DFT-r2SCAN gives Ca9Sb2Si3 (P-3m1) a crystal density of 2.56 g/cc, an energy relative to the most stable decomposition products of 30 meV/atom and an energy of cohesion of 3.48 eV atom⁻¹. r2SCAN+U+rVV10 gives Br6CrFe2 (Pnnm) a crystal density of 4.68 g/cc and an energy relative to the most stable decomposition products of 51 meV/atom. DFT-PBEsol gives AgRh2Ru (P3m1) a crystal density of 12.09 g/cc, a mean nearest-neighbour distance of 2.635 Å, a cell length a of 2.709 Å, a unit cell dimension c of 8.966 Å and an average Rh-site bond length (12 nearest neighbors) of 2.699 Å. DFT-PBEsol predicts that KTi4As5 (P-6m2) has a crystal density of 5.26 g/cc and a N(E_F) of 0.66 per eV per atom. DFT-PBE gives LuScAl2O6 (Pmc21) a crystal density of 6.21 g/cc, an energy relative to the most stable decomposition products of 45 meV/atom and an energy of cohesion of 6.62 eV atom⁻¹. Experiment gives Li2O5Si2 (amorphous) a density of 2.347 g/cm³. DFT-r2SCAN gives Li2O5Si2 (Pbcn) a crystal density of 2.51 g/cc, an energy relative to the most stable decomposition products of 2 meV/atom and an energy of cohesion of 5.80 eV atom⁻¹. r2SCAN+U predicts that LiMgVF6 (P42nm) has a crystal density of 3.36 g/cc and an energy relative to the most stable decomposition products of -8 meV/atom. r2SCAN+U gives F5HNi3 (Pmn21) a crystal density of 4.75 g/cc and an energy relative to the most stable decomposition products of 90 meV/atom. DFT-PBE gives AlF5Rb2 (P4/mmm) a crystal density of 3.18 g/cc, an energy relative to the most stable decomposition products of -20 meV/atom and an energy of cohesion of 4.57 eV atom⁻¹. DFT-r2SCAN predicts that Ge4Mg3O18TeZn4 (P3) has a crystal density of 5.72 g/cc, an energy relative to the most stable decomposition products of 30 meV/atom and an energy of cohesion of 4.60 eV atom⁻¹. DFT-r2SCAN gives Au3La3Sb4 (I-43d) a crystal density of 9.32 g/cc, an energy relative to the most stable decomposition products of -69 meV/atom and an energy of cohesion of 4.31 eV atom⁻¹. DFT-r2SCAN predicts that ScTiMo2C4 (R-3m) has a crystal density of 6.50 g/cc, an energy relative to the most stable decomposition products of 62 meV/atom, an energy of cohesion of 6.79 eV atom⁻¹ and a N(E_F) of 0.36 per eV per atom. r2SCAN+rVV10 gives BiO3Sb (P21/c) a crystal density of 7.81 g/cc, an energy relative to the most stable decomposition products of 49 meV/atom and an energy of cohesion of 4.17 eV atom⁻¹. DFT (LDA) gives Pb2SmSn (P4/mmm) a crystal density of 10.73 g/cc and a N(E_F) of 0.58 per eV per atom. DFT-PBE gives B6Mg5Pu7 (P31m) a crystal density of 9.86 g/cc, an energy of cohesion of 4.00 eV atom⁻¹ and a N(E_F) of 1.449 per eV per atom. DFT-r2SCAN predicts that PbPt2Se3 (P41212) has a crystal density of 8.56 g/cc, an energy relative to the most stable decomposition products of 65 meV/atom and an energy of cohesion of 4.05 eV atom⁻¹. DFT-r2SCAN gives Br3H4NSe2 (C2) a crystal density of 2.77 g/cc, an energy relative to the most stable decomposition products of 34 meV/atom and an energy of cohesion of 2.68 eV atom⁻¹. DFT-r2SCAN gives Pr2Ru2I (P63/mmc) a crystal density of 7.12 g/cc, an energy relative to the most stable decomposition products of 11 meV/atom and a N(E_F) of 0.59 per eV per atom. DFT-r2SCAN gives B2Pt2Rb (Fddd) a crystal density of 9.98 g/cc, an energy of cohesion of 5.06 eV atom⁻¹ and a N(E_F) of 0.22 per eV per atom. DFT-HSE06 gives CuCrF6 (P-1) a crystal density of 3.71 g/cc. r2SCAN+D4 predicts that Te3Zr2 (R3m) has a crystal density of 6.56 g/cc, an energy relative to the most stable decomposition products of 85 meV/atom and a N(E_F) of 0.37 per eV per atom. DFT-r2SCAN gives TlSe-type GaInSe2 (I4/mcm) a crystal density of 5.45 g/cc, an energy relative to the most stable decomposition products of 100 meV/atom, an energy of cohesion of 3.16 eV atom⁻¹ and a N(E_F) of 0.02 per eV per atom. DFT-r2SCAN gives CuO4Y2 (Cmce) a crystal density of 5.80 g/cc, an energy relative to the most stable decomposition products of 16 meV/atom and an energy of cohesion of 6.32 eV atom⁻¹. DFT-r2SCAN gives Bi2Nb5 (I4/mmm) a crystal density of 9.44 g/cc, an energy of cohesion of 5.27 eV atom⁻¹ and a N(E_F) of 0.744 per eV per atom.